DFT results

| Crystal | Symmetry | Case | lab value | Functional | Remark | Result |
|---|---|---|---|---|---|---|
| ZrMoSiC3 | #156 | - | - | PET-OMat-S (machine-learned potential) | - | elastic constant C44 40.12 GPa; Poisson's ratio (Hill average) 0.367; longitudinal speed of sound in a polycrystal 6.694 km/s; transverse speed of sound in a polycrystal 3.071 km/s; elastic Debye temperature 435.3 K |
| YCuSnTe3 | #11 | - | - | r2SCAN+rVV10 | - | field gradient Vzz (Y) -1.80 ×10²¹ V/m²; field gradient's asymmetry (Y) 0.27; field gradient Vzz (Cu) 1.47 ×10²¹ V/m²; field gradient's asymmetry (Cu) 0.07; quadrupole coupling size (Cu) 7.81 MHz; highest NQR line (Cu) 3.91 MHz |
| Rh3PtBi4 | #10 | - | - | r²SCAN | - | mean Bader charge (Rh) -0.45 e; mean Bader charge (Pt) -0.74 e; mean Bader charge (Bi) 0.52 e |
| YAsSe | #129 | - | - | r²SCAN | - | colour CIELAB (L*) 70; colour CIELAB (a*) 11; colour CIELAB (b*) 25; colour CIELAB (C*) 28 |
| Hf4O | #221 | neutral O self-interstitial, 40-atom cell, Hf-rich | - | vdW-DF3-opt1 | doubtful: it includes the strain energy of another functional's geometry | defect formation energy 0.4 eV |
| Pt2Ni | #12 | - | - | GGA-PBEsol | - | energy of formation -0.1 eV/atom |
| crystalline ZrN on amorphous HfO2 with 2 O/nm² between them | - | - | - | r2SCAN with HSE06 band edges | a learned potential made the glass; doubtful | hole barrier 3.973 eV |
| α-LaB3O6 | - | - | refractive index = 1.769 (monoclinic, single crystal, at 589 nm, middle principal value) | r²SCAN | - | electronic permittivity 3.16; ionic permittivity 5.74; refractive index 1.78; birefringence 0.102; reflectance below the gap 0.078; electronic polarisability 10.6 Å³ per formula unit |